First-principles data

InPd2Hf2Sb (I-42d, tetragonal); r2SCAN; highest thickness-shear piezoelectric coupling K² 0.1 %; largest effective transverse piezoelectric coefficient of a clamped film 0.12 C/m2; largest piezoelectric energy harvesting (PEH) figure of merit 0.07 GPa